First-principles data

Crystal; Symmetry; Functional; Result
ULa2Ba3P6; C2/m, #12; r2SCAN+rVV10; "volume of the unit cell (24 atoms) 704.2 Å³; volume per atom 29.34 Å³"
Ga4Pt4Tb3; Immm, #71; DFT-r2SCAN; "unit-cell volume 416.0 Å³; number of formula units Z 2"
SrLaCuAlO5; Pbcm; r2SCAN+U; "unit cell volume 477.7 Å³; number of atoms in the cell 36"
CdO; R3m; DFT-PBEsol; volume of the unit cell (hexagonal axes, 18 atoms) 290.0 Å³
NaKTe; Pnma, #62; DFT-PBE; "unit cell volume 417.6 Å³; number of atoms in the cell 12"
BiAg2GeO5; P-1, #2; r2SCAN+rVV10; "conventional cell volume 261.9 Å³; number of atoms in the cell 18"
SnPbO3; R3c, #161; PET-OMat-S (machine-learned potential); unit cell volume (hexagonal axes, Z = 6) 425.9 Å³
Be2NiCo; P4/mmm, #123; DFT-r2SCAN; "volume of the unit cell 34.24 Å³; number of atoms in the cell 4"
Cd2AgLaTe4; P3m1, #156; r2SCAN+rVV10; "unit cell volume 273.7 Å³; number of formula units Z 1"
Sc3As2Se; P-3m1, #164; DFT (LDA); "unit cell volume (Z = 1) 115.8 Å³; volume per atom 19.31 Å³"
InGaP2; Cmmm; SevenNet-l3i5 (machine-learned potential); "cell volume 400.7 Å³; number of atoms in the cell 16"
Zr3Rh2AuAl3; P-62m; DFT-PBEsol; cell volume V (9 atoms) 156.0 Å³